Simulation summary

Crystal, Space group, Functional, Remark, Result
Os(0001) coating on ZrC(110) (rock salt structure), -, r2SCAN+rVV10, -, equilibrium interfacial distance d0 1.52 Å
RuOI2, #71, HSE12s, -, DOS within ~0.2 eV of EF 0.390 states/eV per atom; Fermi velocity averaged over the Fermi surface 6.068 10⁵ m/s
CrNi6In, #123, r2SCAN meta-GGA, -, K0 183 GPa
WS2, #187, r2SCAN and r2SCAN+rVV10, -, highest infrared-active longitudinal optical mode frequency 439 cm-1
MgPd2Al2, #164, r2SCAN meta-GGA, -, reflectance at 450 nm 45 %; reflectance at 550 nm 48 %; reflectance at 633 nm 64 %; reflectance at 650 nm 65 %
Cs3Ge2S4, #15, r2SCAN+rVV10, -, Cs 5p orbital occupancy per atom 6.0; normalized first moment of the occupied Cs 5p projected density of states about EF -8.95 eV; Ge 4s orbital occupancy per atom 1.6; normalized first moment of the occupied Ge 4s projected density of states about EF -7.91 eV; Ge 4p orbital occupancy per atom 2.2; S 3p orbital occupancy per atom 4.8
Au2AgIn, #139, RPA@r2SCAN, doubtful: it includes the strain energy of another functional's geometry, formation enthalpy -0.14 eV per atom
Y3TaSe7, #63, HSE06 hybrid DFT, doubtful, directional harmonic mean hole mass ⟨1/mh*⟩⁻¹ 0.641 m_e